DFT-HSE06 run on Ba24PoTe15O72 (P3m1) finished: computed electronic band gap = 3.36 eV